First-principles data

## Al8Pd3Y3 (space group No. 71)
r²SCAN results
reflectivity at 450 nm: 52 %
reflectivity at 550 nm: 54 %
reflectivity at 633 nm: 60 %
reflectivity at 650 nm: 61 %

## SnPt2Pd4 (space group No. 12)
r²SCAN results
reflectivity at 450 nm: 60 %
reflectivity at 550 nm: 66 %
reflectivity at 633 nm: 68 %
reflectivity at 650 nm: 68 %

## TaFeRhPt (space group Pmmm)
r²SCAN results
reflectivity at 450 nm: 62 %
reflectivity at 550 nm: 62 %
reflectivity at 633 nm: 60 %
reflectivity at 650 nm: 60 %

## Mg4ScBa (space group No. 216)
r²SCAN results
reflectivity at 450 nm: 58 %
reflectivity at 550 nm: 53 %
reflectivity at 633 nm: 41 %
reflectivity at 650 nm: 39 %

## Ga6InZn6 (space group No. 71)
r²SCAN results
reflectivity at 450 nm: 89 %
reflectivity at 550 nm: 88 %
reflectivity at 633 nm: 88 %
reflectivity at 650 nm: 88 %

## NiCaGeSi (space group No. 63)
r²SCAN results
reflectivity at 450 nm: 41 %
reflectivity at 550 nm: 40 %
reflectivity at 633 nm: 42 %
reflectivity at 650 nm: 43 %

## SrLa2Au2 (space group P4/mbm)
r²SCAN results
reflectivity at 450 nm: 52 %
reflectivity at 550 nm: 59 %
reflectivity at 633 nm: 63 %
reflectivity at 650 nm: 62 %

## PtTi6Se2 (space group No. 189)
r²SCAN results
reflectivity at 450 nm: 53 %
reflectivity at 550 nm: 59 %
reflectivity at 633 nm: 63 %
reflectivity at 650 nm: 63 %